Simulation summary

| crystal | symmetry | system | method | remark | result |
|---|---|---|---|---|---|
| tetragonal La1 Rh1 Sn3 | I4mm, #107 | - | r2SCAN | metallic, and in good metals electrons carry most of the heat | electronic contribution to the thermal conductivity at 300 K (Wiedemann–Franz law) 25 W/(m·K); B/G 2.70; compressional wave velocity 3.94 km/s; transverse speed of sound 1.96 km/s; Debye velocity 2.20 km/s; Debye temperature θD 224 K; lower limit of lattice thermal conductivity 0.51 W/(m·K) |
| orthorhombic Ge2 Nb1 Ta1 Zr2 | Immm, #71 | +1.5% biaxial strain in the (001) plane | PBEsol | - | lowest ω_opt(Γ) (< 0 if imaginary) 110.5 1/cm |
| TaAgAu | P4/nmm | - | r2SCAN | - | Ta 5d projected DOS at the Fermi level (states/eV per Ta atom) 0.57; Ag 4d projected DOS at the Fermi level (states/eV per Ag atom) 0.031; Au 5d projected DOS at the Fermi level (states/eV per Au atom) 0.073 |
| rhombohedral Cr1 V4 | R3̄m, #166 | - | r2SCAN | - | mean Bader atomic volume of vanadium 12.4 Å3; mean Bader atomic volume of chromium 14.9 Å3 |
| orthorhombic Ag2 Ga1 La1 | Amm2, #38 | - | r2SCAN | metallic, and in good metals electrons carry most of the heat | B/G 3.07; compressional wave velocity 3.60 km/s; transverse speed of sound 1.72 km/s; Debye velocity 1.93 km/s; Debye temperature θD 205 K; lower limit of lattice thermal conductivity 0.50 W/(m·K) |
| tetragonal Mg3 S4 Sn1 | P4/mmm, #123 | - | HSE12s | - | lowest ω_opt(Γ) (< 0 if imaginary) 70.39 1/cm |
| cubic Fe1 Ga1 Ir1 Mn1 | F4̄3m, #216 | - | r2SCAN | - | calculated band gap in the presence of spin-orbit coupling 0.00 eV |
| orthorhombic Al3 Ni5 | Cmmm, #65 | +3% biaxial strain in the (010) plane, other dimensions held | CHGNet 0.3.0 (machine-learned potential) | doubtful: it relaxed to a cell whose proportions differ from the given one's by over 8% | energy relative to the unstrained structure 23.52 meV/atom; average in-plane stress (σxx + σyy)/2 (tensile > 0) 10.09 GPa |
| V12CrSi3 | Pmmm | - | r2SCAN with spin–orbit coupling | - | Cr orbital magnetic moment (spin quantization axis along b) -0.013 μ_B; orbital moment μL of Cr for spins parallel to the c axis -0.012 μ_B |
| orthorhombic F6 Sr1 Zr1 | Cmme, #67 | Zr(Sr) defect | r2SCAN with HSE06 band edges | further charges may be stable | zero-phonon line energy E_ZPL for capture of a hole by the defect with charge +1 6.22 eV; Franck–Condon shift for hole capture at charge +1 1.92 eV; ⟨ħω⟩ (h⁺ capture, initial q = +1) 52 meV; classical hole capture barrier (q = +1) 2.41 eV; free-to-bound emission peak (radiative hole capture, initial q = +1) 4.30 eV; PL band width W(300 K) for hole capture by the +1 state 0.85 eV |
| tetragonal Cu1 Hf1 Pt6 | P4/mmm, #123 | - | r2SCAN | - | magnitude of the Cu quadrupole coupling constant 6.99 MHz; highest-frequency Cu NQR line 3.49 MHz |
| orthorhombic Ge1 Ni1 Te1 | Pmn2₁, #31 | - | r2SCAN | - | Ni 3d orbital occupancy per atom 8.8; EF-referenced center of mass of the occupied Ni 3d partial DOS -2.49 eV; Ge 4s orbital occupancy per atom 1.7; EF-referenced center of mass of the occupied Ge 4s partial DOS -8.25 eV; Ge 4p orbital occupancy per atom 2.6; EF-referenced center of mass of the occupied Ge 4p partial DOS -3.24 eV |
| monoclinic Ag1 O8 P2 Ta1 | C2/m, #12 | - | GW (G₀W₀@r2SCAN) | - | calculated bandgap 5.23 eV |
| triclinic C₁₆H₁₆ClNO₂S | P1̄, #2 | - | HSE06 | - | calculated bandgap 3.86 eV |
| tetragonal Ba1 Mg1 Sb2 | I4/mmm, #139 | - | r2SCAN+rVV10 | - | N(EF) 0.16 per eV per atom |
| Au on AlGaN2(10-10) | - | - | r2SCAN with HSE06 band edges | this method failed its lab check | n-type barrier height 2.21 eV; p-type barrier height 1.98 eV |